Calculated properties

| compound | space group | functional | result |
|---|---|---|---|
| orthorhombic Fe2GaO2(BO3) | Pbam, No. 55 | r2SCAN+U | electron effective mass along c 0.40 mₑ; me* along a 0.46 mₑ; electron effective mass along the b axis 0.47 mₑ |
| Ba3InAs3 | Pnma | r2SCAN+rVV10 | electron effective mass along the b axis 0.17 mₑ; me* along a 1.3 mₑ; electron effective mass along c 1.6 mₑ |
| C8H24O12Si8 | R-3 | r2SCAN+rVV10 | electron eff. mass (ab plane) 0.58 mₑ; electron effective mass along c 0.57 mₑ |
| trigonal ordered Cs0.5Na0.5FeI4 | P-3, No. 147 | r2SCAN+U+rVV10 | electron eff. mass (ab plane) 9.8 mₑ; electron effective mass along c 38 mₑ |
| C10H20O2 | P21 | r2SCAN+rVV10 | electron eff. mass (8° off the (100) normal) 2.7 mₑ; electron effective mass along the b axis 3.5 mₑ; electron effective mass me* at 8° from c 6.3 mₑ |
| monoclinic Na2Cd(SeO4)2·2H2O | P21/c, No. 14 | r²SCAN | electron effective mass me* at 2° from c 0.45 mₑ; electron effective mass along the b axis 0.51 mₑ; electron eff. mass (2° off the (100) normal) 0.54 mₑ |
| monoclinic bismuth monochloride | C2/m, No. 12 | r2SCAN+rVV10 | electron effective mass along the b axis 0.14 mₑ; effective mass mn* for electrons 7° away from the a axis 0.22 mₑ; me* at 7° from the ab-plane normal 3.0 mₑ |
| orthorhombic Ni5HfO4(BO3)2 | Pnma, No. 62 | r2SCAN+U | electron effective mass along the b axis 3.0 mₑ; me* along a 49 mₑ |
| trigonal UB12H12 | P31c, No. 159 | r²SCAN | electron eff. mass (ab plane) 3.1 mₑ |
| Na2SmBiS4 | P2/m | r²SCAN | electron effective mass along the b axis 0.21 mₑ; me* along a 0.62 mₑ; me* (⊥ ab) 1.4 mₑ |
| hexagonal Sm3CuGeS7 | P63, No. 173 | r²SCAN | electron eff. mass (ab plane) 0.88 mₑ; electron effective mass along c 0.69 mₑ |
| triclinic BaAg2ZnF8 | P-1, No. 2 | r²SCAN | conduction-band effective mass 20° off the ac-plane normal 9.1 mₑ; effective mass of electrons at an angle of 16° to [11−1] 18 mₑ |
| rhombohedral NaMn2Cr3S8 | R3m, No. 160 | r²SCAN | electron eff. mass (ab plane) 0.63 mₑ; electron effective mass along c 0.49 mₑ |
| arsenopyrite-type RuAsS | - | r²SCAN | effective mass of electrons at an angle of 3° to [101] 0.75 mₑ; effective mass of electrons at an angle of 2° to [10−1] 2.4 mₑ; electron effective mass along the b axis 3.6 mₑ |
| monoclinic K2MgZrSe4 | P2/m, No. 10 | r2SCAN+rVV10 | electron effective mass along the b axis 0.25 mₑ; effective mass of electrons in the [101] direction 1.1 mₑ; effective mass of electrons at an angle of 8° to [10−1] 12 mₑ |
| orthorhombic BaFe2Nb2O9 | Fmm2, No. 42 | r2SCAN+U | me* along a 1.7 mₑ; electron effective mass along c 39 mₑ |
| YScSe3 | C2/m | r2SCAN+rVV10 | effective mass of electrons in the [10−1] direction 0.33 mₑ; effective mass of electrons in the [101] direction 0.46 mₑ; electron effective mass along the b axis 0.63 mₑ |
| trigonal K3Mn2SnBr9 | P-3m1, No. 164 | r2SCAN+U+rVV10 | electron eff. mass (ab plane) 0.35 mₑ; electron effective mass along c 0.38 mₑ |
| monoclinic LaCuMgTe3 | P21/m, No. 11 | r2SCAN+rVV10 | effective mass mn* for electrons 4° away from the a axis 0.28 mₑ; electron effective mass along the b axis 0.42 mₑ; me* at 4° from the ab-plane normal 1.1 mₑ |
| trigonal Ba3Rh2H12 | P-3m1, No. 164 | r²SCAN | electron eff. mass (ab plane) 1.0 mₑ; electron effective mass along c 1.1 mₑ |
| tetragonal K2TiI2Cl4 | I4/mmm, No. 139 | r2SCAN+rVV10 | electron eff. mass (ab plane) 4.8 mₑ; electron effective mass along c 1.6 mₑ |
| orthorhombic tellurium dioxide | Fdd2, No. 43 | r²SCAN | electron effective mass along the b axis 0.61 mₑ; me* along a 0.70 mₑ; electron effective mass along c 0.83 mₑ |
| orthorhombic CaPb3S4 | Cmmm, No. 65 | r2SCAN+rVV10 | me* along a 0.15 mₑ; electron effective mass along c 0.16 mₑ; electron effective mass along the b axis 0.60 mₑ |
| monoclinic PuO2(OH)2 | C2/m, No. 12 | r2SCAN+rVV10 | me* along a 20 mₑ |
| trigonal NaTlSnBr6 | P-31c, No. 163 | r2SCAN+rVV10 | electron eff. mass (ab plane) 1.7 mₑ; electron effective mass along c 1.9 mₑ |
| FrCdCmSe3 | Cmcm | r2SCAN+rVV10 | me* along a 0.27 mₑ; electron effective mass along c 0.28 mₑ; electron effective mass along the b axis 0.36 mₑ |
| tetragonal Li6FeN4 | P42/nmc, No. 137 | r²SCAN | electron eff. mass (ab plane) 1.1 mₑ; electron effective mass along c 4.4 mₑ |
| Rb2TeF8 | Imm2 | r²SCAN | me* along a 1.2 mₑ; electron effective mass along the b axis 1.3 mₑ; electron effective mass along c 1.7 mₑ |
| rhombohedral K3Bi3ZrS8 | R-3m, No. 166 | r2SCAN+rVV10 | electron eff. mass (ab plane) 0.31 mₑ; electron effective mass along c 6.8 mₑ |
| triclinic C12H9BrCl3NO | P-1, No. 2 | r2SCAN+rVV10 | me* at 7° from the ab-plane normal 11 mₑ; electron eff. mass (24° off the (100) normal) 23 mₑ; effective electron mass along a direction 16° from [010] 41 mₑ |
| rhombohedral MgMnTi2O6 | R3, No. 146 | r2SCAN+U | electron eff. mass (ab plane) 5.8 mₑ; electron effective mass along c 18 mₑ |
| monoclinic C9H3Cl3N4O5 | P21, No. 4 | r2SCAN+rVV10 | electron effective mass along the b axis 2.4 mₑ; me* along a 5.7 mₑ |